formula	symmetry	theory	highest phonon energy [meV]
Ba2Nb5O9	P4/mmm	DFT-r2SCAN	84